{"compound": "rhombohedral CsBiS2", "space_group": "R3m, #160", "method": "GGA-PBEsol", "volume [Å³/atom]": 29.6}
{"compound": "Sc2PN", "space_group": "R-3m", "method": "optB88-vdW", "volume [Å³/atom]": 14.7}